Gd3Sb5O12 (I-43m); r2SCAN; conduction-band effective mass 3.90 m₀
hexagonal SrAg5 (0001)/hexagonal Na3As (0001) interface; r2SCAN+rVV10 (remark: this method failed a lab check: work of separation); interfacial work of separation 0.77 J/m2